Simulation summary

Formula & Space group & Theory & Formation energy from the elements [eV/atom] \\
\hline
Zn$_{3}$HfO$_{5}$ & Pc, monoclinic & DFT (r2SCAN) & -2.3 \\